| compound | space group | system | method | remark | result |
|---|---|---|---|---|---|
| ordered Li₀.₅Na₀.₅Ta₀.₅Nb₀.₅Se₃ | Cm | superlattice period 1 + 1 | DFT (PBEsol) | - | mean electron mass 0.65 m_e |
| Hf₂Pd₃Pt₃ | Fmmm | - | hybrid DFT (HSE06) | - | volume 15.9 Å³/atom |
| ScTi₂N | Cmmm | (110) facet | DFT (r2SCAN) | - | surface energy 1.99 J/m2 |
| KZn₄P₃ | R-3m | missing P atom (V_{P}), 6c site at fractional coordinates (0, 0, 0.27), growth optimized for forming this defect | r2SCAN with HSE06 band edges | further charges may be stable | formation energy with Fermi level in mid gap 1.25 eV |
| Y₃SiH₄ | P4/mmm | - | DFT (r2SCAN) | - | volume 14.2 Å³/atom |
| Y₂Rh₂In | Immm | - | DFT (r2SCAN) | - | nearest neighbours (Rh–Rh) 2.66 Å; nearest neighbours (Rh–In) 2.73 Å; nearest neighbours (Y–Rh) 2.91 Å |
| Cu₃Ag | P4/nmm | - | DFT (r2SCAN) | - | absorption of a small sphere in water (400 to 700 nm) 28 μm²/μm³; absorption of a small sphere in water (700 to 1350 nm) 1.1 μm²/μm³ |
| Sc₃PO₂ | C2/c | - | DFT (PBEsol) | - | density of states within about 0.4 eV of the Fermi level 0.395 states/eV per atom |